Simulation summary

Hf1 O4 Sn2 in P4_2/mbc by r2SCAN => mass density 6.62 g cm⁻³, formation energy with respect to competing phases 79 meV/atom, cohesive energy Ec 5.82 eV/atom
Cl3 La3 Zn1 in Pm-3m by r²SCAN+rVV10 => magnetic moment per atom 0.0 μB/atom
Br6 In2 U1 in P2_1/c by r²SCAN+U => number of electrons in occupied 4p states per Br atom 5.3, centroid of the occupied Br 4p PDOS (E_VBM = 0) -2.07 eV
Cl6 Pb2 V1 in R-3 by r²SCAN+U+rVV10 => magnetic moment per atom 0.0 μB/atom